First-principles data

| Formula | Symmetry | Functional | Remark | Total magnetic moment [μB per formula unit] |
|---|---|---|---|---|
| TiTe5 | Cmcm | rev-vdW-DF2 | - | 0.00 |
| rhombohedral Ni2NaAtO6 | R3 | r2SCAN+U | - | 0.00 |
| Y2Co2Ag | Cmmm | r2SCAN meta-GGA | - | 0.00 |
| BaMnPtO6 | P312 | HISS | other calculations of this phase find no net moment | 1.00 |
| Te8IBr | P1 | r2SCAN+rVV10 | - | 0.00 |
| Li2HfTiAl4 | P4/mmm | r2SCAN meta-GGA | - | 0.00 |
| SiSe | Pmna | r2SCAN+rVV10 | - | 0.00 |
| TlLa12Ag3Ge4S28 | P3 | r2SCANh | - | 0.00 |
| tetragonal Cu2La2SrO7 | I4/mmm | r2SCAN meta-GGA | - | 0.00 |
| monoclinic CrTi2ZrC4 | C2/m | DFT (PBEsol) | another spin order may be lower | 1.19 |
| MnFeF5 | P21/c | HSE06 hybrid DFT | - | 0.00 |
| hexagonal GaFe3Zr2 | P6_3/mmc | DFT (PBE) | other calculations of this phase find no net moment | 3.57 |
| tetragonal NiPtCo2 | P4/mmm | PBEsol+SOC | - | 4.51 |
| orthorhombic PbNi2Ho2 | Cmmm | r2SCAN meta-GGA | 4f moments left out | 0.00 |
| trigonal IrNiCo8 | P3m1 | rMS-RPBEl | another spin order may be lower | 14.80 |
| AlB2-type CrB2 | - | BLYP | other calculations of this phase find no net moment | 0.9 |